DFT results

HSE06 gives BiCdInCl₆ (P3̄1c) a computed direct band gap of 3.67 eV, a computed E_gap with SO coupling of 2.49 eV and a computed SOC-corrected minimum direct gap of 2.56 eV.
r2SCAN+U predicts that LaUO₂Cl₂ (P4mm) (at 600 K) has a third-order force as a percentage of the second-order force for classical thermal displacements of 20, a 100 × τ_4ph⁻¹/τ_total⁻¹ for heat-carrying modes of 14 and an off-diagonal contribution to lattice thermal conductivity in percent of 15.
r2SCAN with spin–orbit coupling predicts that hole carriers in chalcopyrite MgSnAs₂ (remark: The undoped crystal's own electrons and holes change the coefficient by 10 μV/K or more up to 10¹⁸ per cm³ at 900 K, and the second set's often at heavier doping and lower temperature too. Those values hang on the gap, and on giving electrons and holes the same relaxation time. r2SCAN usually makes a gap too narrow. HSE06 gives these bands a gap of 1.25 eV) has a S at carrier concentration 1e+18 cm⁻³ and T = 300 K of 448 μV/K, a S at carrier concentration 1e+19 cm⁻³ and T = 300 K of 267 μV/K, a S at carrier concentration 1e+20 cm⁻³ and T = 300 K of 130 μV/K and a S at carrier concentration 1e+21 cm⁻³ and T = 300 K of 49 μV/K.
r2SCAN gives MnSc₂Se₄ (C2/m) (at 300 K) a median mean free path of heat carriers of 14 nm, a median speed of heat-carrying phonons of 2.3 km/s and a τ_median of heat-conducting phonons of 6.1 ps.